[r2SCAN+U] monoclinic FeCuBaF7 (Cc), temperature: 300 K: lattice thermal conductivity within one 100 nm grain (a) = 1.3 W/(m K), lattice thermal conductivity within one 100 nm grain (b) = 1.2 W/(m K), lattice thermal conductivity within one 100 nm grain (c) = 1.1 W/(m K)
[r2SCAN+rVV10] monoclinic MnPS4 (C2/m), temperature: 600 K (remark: metallic, and in good metals electrons carry most of the heat; the lattice part leaves out scattering by electrons, so may be too high): lattice thermal conductivity within one 100 nm grain (a) = 2.8 W/(m K), lattice thermal conductivity within one 100 nm grain (b) = 9.1 W/(m K), lattice thermal conductivity within one 100 nm grain (c) = 12 W/(m K)
[r²SCAN] trigonal Zn2CaN2 (P-3m1), temperature: 600 K: lattice thermal conductivity within one 100 nm grain (a) = 3.6 W/(m K), lattice thermal conductivity within one 100 nm grain (b) = 3.6 W/(m K), lattice thermal conductivity within one 100 nm grain (c) = 3.1 W/(m K)
[r²SCAN] orthorhombic RuO2F (Pnna), temperature: 600 K: lattice thermal conductivity within one 100 nm grain (a) = 5.8 W/(m K), lattice thermal conductivity within one 100 nm grain (b) = 2.5 W/(m K), lattice thermal conductivity within one 100 nm grain (c) = 2.7 W/(m K)
[r²SCAN] monoclinic Al4Gd4O11 (Pm), temperature: 300 K: lattice thermal conductivity within one 100 nm grain (a) = 4.6 W/(m K), lattice thermal conductivity within one 100 nm grain (b) = 4.2 W/(m K), lattice thermal conductivity within one 100 nm grain (c) = 4.2 W/(m K)
[r²SCAN] BeZnGe2As4 (I-4), at 300 K: lattice thermal conductivity within one 100 nm grain (a) = 10 W/(m K), lattice thermal conductivity within one 100 nm grain (b) = 10 W/(m K), lattice thermal conductivity within one 100 nm grain (c) = 7.9 W/(m K)
[r2SCAN+rVV10] GaAsSeS3 (P1), at 600 K: lattice thermal conductivity within one 100 nm grain (a) = 1.2 W/(m K), lattice thermal conductivity within one 100 nm grain (b) = 1.2 W/(m K), lattice thermal conductivity within one 100 nm grain (c) = 1.5 W/(m K)
[r²SCAN] LaAl3(BO3)4 (R32), at 600 K: lattice thermal conductivity within one 100 nm grain (a) = 4.6 W/(m K), lattice thermal conductivity within one 100 nm grain (b) = 4.6 W/(m K), lattice thermal conductivity within one 100 nm grain (c) = 3.8 W/(m K)
[r²SCAN] MnV2Se4 (C2/m), at 600 K: lattice thermal conductivity within one 100 nm grain (a) = 1.3 W/(m K), lattice thermal conductivity within one 100 nm grain (b) = 2.3 W/(m K), lattice thermal conductivity within one 100 nm grain (c) = 1.8 W/(m K)
[r²SCAN] monoclinic Al2Ba3N4 (C2/c), temperature: 600 K: lattice thermal conductivity within one 100 nm grain (a) = 0.92 W/(m K), lattice thermal conductivity within one 100 nm grain (b) = 1.5 W/(m K), lattice thermal conductivity within one 100 nm grain (c) = 1.5 W/(m K)
[r²SCAN] orthorhombic CdMg3O4 (Cmmm), temperature: 300 K: lattice thermal conductivity within one 100 nm grain (a) = 5.4 W/(m K), lattice thermal conductivity within one 100 nm grain (b) = 4.9 W/(m K), lattice thermal conductivity within one 100 nm grain (c) = 8.0 W/(m K)
[r2SCAN+rVV10] monoclinic Sr4SeS3 (C2/m), temperature: 300 K: lattice thermal conductivity within one 100 nm grain (a) = 4.5 W/(m K), lattice thermal conductivity within one 100 nm grain (b) = 5.0 W/(m K), lattice thermal conductivity within one 100 nm grain (c) = 4.3 W/(m K)
[r2SCAN+rVV10] orthorhombic ZnTmCsTe3 (Cmcm), temperature: 300 K: lattice thermal conductivity within one 100 nm grain (a) = 1.5 W/(m K), lattice thermal conductivity within one 100 nm grain (b) = 0.39 W/(m K), lattice thermal conductivity within one 100 nm grain (c) = 0.99 W/(m K)
[r²SCAN] Mg2SeS (R-3m), at 600 K: lattice thermal conductivity within one 100 nm grain (a) = 2.3 W/(m K), lattice thermal conductivity within one 100 nm grain (b) = 2.3 W/(m K), lattice thermal conductivity within one 100 nm grain (c) = 2.1 W/(m K)
[r2SCAN+rVV10] orthorhombic ZnHgSe2 (Pmn21), temperature: 300 K: lattice thermal conductivity within one 100 nm grain (a) = 1.2 W/(m K), lattice thermal conductivity within one 100 nm grain (b) = 0.53 W/(m K), lattice thermal conductivity within one 100 nm grain (c) = 0.87 W/(m K)
[r²SCAN] CaSeO3 (P21/c), at 300 K: lattice thermal conductivity within one 100 nm grain (a) = 1.7 W/(m K), lattice thermal conductivity within one 100 nm grain (b) = 2.8 W/(m K), lattice thermal conductivity within one 100 nm grain (c) = 2.4 W/(m K)